Calculated properties

Calculations on a sheet of WMoSTe3 [Pmc21] (2 layers) with HSE06@PBE yield a theoretical band gap of 1.17 eV.
With r²SCAN, we obtain for tetragonal Na3Pd4P [P4/mmm] a ρ_calc of 4.74 g/cm³, a cohesive energy (E_coh) of 3.09 eV per atom and a density of states at the Fermi energy of 0.239 per eV per atom.
With r2SCAN+rVV10, we obtain for triclinic ReTe2Cl12 [P-1] a magnetic moment of 0.00 μB per atom.
Calculations on tetragonal PtGe2O6 [P42/mnm] with r²SCAN yield an average sound velocity vm of 4.22 km/s, a longitudinal sound velocity along the fastest direction of 8.56 km/s, a min. single-crystal sound speed (all directions) of 2.21 km/s, an acoustic impedance Z (polycrystal) of 58.7 MRayl and a Cahill minimum thermal conductivity κ_min at 300 K of 1.41 W/(m·K).